{"formula": "Na2HI", "sg": "P4/mmm, tetragonal", "xc": "GGA-PBE", "cell volume (4 atoms) [Å³]": 113.0}
{"formula": "hexagonal LaH3O3", "xc": "GGA-PBEsol", "cell volume (Z = 2) [Å³]": 137.5}
{"formula": "TiWAl intermetallic", "sg": "Fmm2, orthorhombic", "xc": "r²SCAN", "cell volume [Å³]": 571.8, "number of formula units Z": 12, "volume per atom [Å³]": 15.88}
{"formula": "scandium tantalum carbide (ScTaC2)", "sg": "R-3m, rhombohedral", "xc": "r2SCAN+rVV10", "cell volume (hexagonal axes) [Å³]": 139.6, "number of atoms in the cell": 12}
{"formula": "gold indium antimonide (Au3InSb2)", "sg": "I4/mmm, tetragonal", "xc": "r²SCAN", "cell volume (Z = 2) [Å³]": 278.5, "volume per atom [Å³]": 23.21}
{"formula": "CaRhZn intermetallic", "sg": "Imma, orthorhombic", "xc": "r²SCAN", "cell volume (12 atoms) [Å³]": 215.0}
{"formula": "AlCdSbTe", "sg": "R3m, rhombohedral", "xc": "r²SCAN", "cell volume (hexagonal axes) [Å³]": 384.5, "number of atoms in the cell": 12}
{"formula": "CoPd", "sg": "P4/mmm", "xc": "WC", "cell volume (2 atoms) [Å³]": 25.52}
{"formula": "Ni7Al2Pb2 intermetallic", "sg": "P-6m2, hexagonal", "xc": "GGA-PBEsol", "cell volume (Z = 1) [Å³]": 150.0}
{"formula": "Rb3B12H12Cl", "sg": "R-3m, rhombohedral", "xc": "r²SCAN", "cell volume (hexagonal axes, 84 atoms) [Å³]": 994.6, "volume per atom [Å³]": 11.84}
{"formula": "In2NP", "sg": "P3m1", "xc": "GGA-PBEsol", "cell volume [Å³]": 80.20, "number of formula units Z": 1}
{"formula": "Ag3LiC4N4S4", "sg": "P1, triclinic", "xc": "GGA-PBEsol", "cell volume (16 atoms) [Å³]": 277.0, "volume per atom [Å³]": 17.31}